Simulation summary

DFT (r2SCAN) predicts that LiScZrO₄ [P2/c, monoclinic] has a conventional cell volume of 171.5 Å³ and a number of atoms in the cell of 14. r2SCAN+D3(BJ)-ATM gives TiIrO4 [Cmmm] a conventional cell volume of 126.6 Å³, a number of atoms in the cell of 12 and a volume per atom of 10.55 Å³. r2SCAN+D4 predicts that RbSbO2 [C2/c] has a conventional cell volume of 329.7 Å³ and a number of formula units Z of 4. r2SCAN+U gives Cr₂NCl₃ [P2₁/m, monoclinic] a conventional cell volume of 205.6 Å³ and a number of formula units Z of 2. vdW-DF3-opt2 predicts that YNiSb [F-43m] has a conventional cell volume (12 atoms) of 252.1 Å³. DFT (r2SCAN) predicts that HfZrSi [Fmmm, orthorhombic] has a conventional cell volume (24 atoms) of 454.8 Å³. DFT (r2SCAN) gives La₄CuMn₃P₃O₄Te [P4/nmm, tetragonal] a conventional cell volume (32 atoms) of 601.3 Å³. GFN1-xTB (tight binding) gives nevskite (bismuth monoselenide) [P3̄m1, trigonal] a conventional cell volume (Z = 6) of 320.4 Å³ and a volume per atom of 26.70 Å³. DFT (PBEsol) predicts that K₂LiInBr₂Cl₄ [P1, triclinic] has a conventional cell volume (10 atoms) of 322.3 Å³ and a volume per atom of 32.23 Å³. MACE-MPA-0 (machine-learned potential) predicts that Ba3Fe2O5S [P4/mmm] has a conventional cell volume (11 atoms) of 188.0 Å³. rVV10 gives Sb₄S₃Te₃ [C2/m, monoclinic] a conventional cell volume of 608.5 Å³, a number of atoms in the cell of 20 and a volume per atom of 30.42 Å³. PET-MAD-S 1.6 (machine-learned potential) gives cesium azide [R3̄m, rhombohedral] a conventional cell volume (hexagonal axes, 12 atoms) of 334.3 Å³ and a volume per atom of 27.86 Å³.